Simulation summary

(101) Bi1 Sr2 surface in I4/mmm, top layer half a layer of Sr, then Sr and Bi / r2SCAN+rVV10 / half the trace of the surface stress tensor (tensile positive) 0.4 N/m
K4Cu3(HAsO4)2(AsO4)2 in P21/c / r2SCAN+U / number of electrons in occupied 3p states per K atom 6.0 / K 3p-band center vs. VBM (occupied states) -11.30 eV / number of electrons in occupied 3d states per Cu atom 9.2 / Cu 3d-band center vs. VBM (occupied states) -3.01 eV / number of electrons in occupied 1s states per H atom 0.4 / H 1s-band center vs. VBM (occupied states) -6.96 eV
(31$\bar{2}$) B1 S4 Y5 surface in C2/m / DFT (r2SCAN) / WF 2.57 eV
K2Zn(NH2)4 in P-1, electrons / r2SCAN + spin-orbit coupling / 300 K Seebeck coefficient when doped to 1e+18 carriers per cubic centimeter -390 uV/K / 300 K Seebeck coefficient when doped to 1e+19 carriers per cubic centimeter -200 uV/K / 300 K Seebeck coefficient when doped to 1e+20 carriers per cubic centimeter -62 uV/K
PbSbO2Cl in Cmcm / DFT (r2SCAN) / absolute value of the nuclear quadrupole coupling constant of chlorine 1.31 MHz / highest Cl NQR frequency 0.708 MHz
Ga1 Hf1 N1 in Pma2, spin polarization neglected / DFT (r2SCAN) / ρ 9.98 g/cm3 / cohesive energy 5.88 eV atom⁻¹ / density of states at the Fermi energy 0.275 per eV per atom
O9 V2 Zn4 in P2$_{1}$, point defect $\mathrm{F_{O}}$, 2a site at x = 0.01, y = 0.18, z = 0.08, growth conditions giving the lowest defect formation energy / r2SCAN with HSE06 band edges / ΔE$_{f}$(q = +1) with the Fermi energy at the VBM -2.13 eV / ΔE$_{f}$(q = 0) with the Fermi energy at the VBM 0.79 eV
Pb2SnS3 in Amm2 / DFT (r2SCAN) / volume per atom 25.9 Å³ per atom
Lu3 O12 W1 Y3 in R3 / r2SCAN+D3(BJ) (remark: doubtful) / hole effective mass (harmonic mean over directions) 2.312 m_e
Bi1 Cl6 Cs2 Li1 in Fm$\bar{3}$m, same cell size and shape as Cs$_{2}$LiInCl$_{6}$ / DFT-PBEsol / average nearest-neighbor distance 2.705 Å / average nearest-neighbor distance at the 6-coordinate Bi site 2.655 Å
(114) Au3 Mg1 Pd4 surface in I4/mmm, top layer Au3 Mg1 Pd4, then Au3 Mg1 Pd4 / DFT (r2SCAN) / half the trace of the surface stress tensor (tensile positive) 2.2 N/m
Cs3Tl3VBr8 in R-3m / r2SCAN+U+rVV10 shifted to the HSE06 gap / direct absorption onset at α = 1 μm⁻¹ 4.53 eV / calculated absorption onset relative to the band gap 1.23 eV / direct absorption onset at α = 10 μm⁻¹ 5.14 eV / 589 nm absorption coefficient due to k-conserving transitions 0.00 per μm / ideal solar cell efficiency η (thickness L = 0.5 μm, direct absorption) 0.5 %